Crystal & Symmetry & Case & Functional & Remark & Result \\
\hline
yttrium bismuth molybdenum oxide Y$_{35}$BiMo$_6$O$_{72}$ & P1, triclinic & - & r2SCAN meta-GGA & - & density ρ 5.44 g cm⁻³; E$_{compound}$ − E$_{competing}$ phases 3 meV per atom; crystal binding energy relative to isolated atoms 6.88 eV/atom \\
Hf$_2$TiZn$_5$ intermetallic & I4/mmm, tetragonal & - & r2SCAN meta-GGA & - & hafnium 5d occupation number per atom 3.7; DOS-weighted average of E − E$_F$ over occupied Hf 5d states -2.01 eV; titanium 3d occupation number per atom 3.4; DOS-weighted average of E − E$_F$ over occupied Ti 3d states -1.78 eV; zinc 3d occupation number per atom 9.9; DOS-weighted average of E − E$_F$ over occupied Zn 3d states -7.68 eV \\
HBr3 & P21/m & - & HSE06+BSE & - & median optical transition energy E$_{med}$ 6.777 eV \\
CaIn$_2$ intermetallic & P6$_3$/mmc, hexagonal & (11$\bar{2}$0) slab, 7.3 Å film & PET-MAD-S 1.6 (machine-learned potential) & doubtful: the cells may differ in a second way, such as a distortion that only some of them made, so their differences needn't come from the stated change & E$_{surf}$ 0.8 J m-2 \\
calcium zirconium sulfide Ca$_6$ZrS$_8$ & Fm$\bar{3}$m, cubic & (100) slab & r2SCAN meta-GGA & - & E$_{surf}$ 0.5 J m-2 \\
potassium sodium neptunium oxide K$_2$NaNpO$_5$ & Immm, orthorhombic & - & r2SCAN meta-GGA & - & potassium 3p occupation number per atom 6.0; occupied K 3p band center relative to the valence band maximum -12.36 eV; neptunium 6d occupation number per atom 1.8; occupied Np 6d band center relative to the valence band maximum -3.40 eV; neptunium 5f occupation number per atom 3.5; occupied Np 5f band center relative to the valence band maximum -2.12 eV \\
Sr$_5$Ca$_2$ intermetallic & C2/c, monoclinic & - & r2SCAN meta-GGA & - & resistivity × MFP, worst axis 247 ×10⁻¹⁶ Ω m² \\
NaRhBi intermetallic & P4/nmm, tetragonal & - & r2SCAN meta-GGA & - & ε$_2$ at 0.5 eV excluding the intraband (Drude) term 21; ε$_2$ at 0.75 eV excluding the intraband (Drude) term 21; ε$_2$ at 1 eV excluding the intraband (Drude) term 19; ε$_2$ at 1.25 eV excluding the intraband (Drude) term 11; ε$_2$ at 1.5 eV excluding the intraband (Drude) term 8.8; ε$_2$ at 2 eV excluding the intraband (Drude) term 14 \\
strontium calcium copper oxide SrCaCu$_4$O$_6$ & P2$_1$/m, monoclinic & - & DFT (PBEsol) & - & G$_H$ 23.19 GPa; polycrystalline Young's modulus (Hill) 61.69 GPa; Poisson's ratio from the Hill-averaged bulk and shear moduli 0.330; longitudinal sound velocity v$_l$ (polycrystalline) 4.237 km s⁻¹; v$_t$ (polycrystal) 2.133 km s⁻¹ \\
MnPt$_{14}$Sn intermetallic & P4/mmm, tetragonal & - & PBEsol+DMFT & - & maximum PM-phase persistent d-shell moment 3.686 μB; max. instantaneous d moment 3.797 μB \\
ordered Rb$_{0.5}$Li$_{1.5}$S & C2/m & - & r2SCAN shifted to the HSE06 gap & - & index of refraction for b-polarized light (589 nm) 1.94; refractive index (589 nm, nearly ⊥ bc plane) 1.94; principal index of refraction at λ = 589 nm with vibration direction 3° from c 1.96 \\
zirconium niobium nitride Zr$_3$NbN$_4$ & R$\bar{3}$m, rhombohedral & (11$\bar{2}$0) slab, 4.8 Å film & HISS & - & density of states N(E) averaged over approximately E$_F$ ± 0.2 eV 0.538 states/eV per atom \\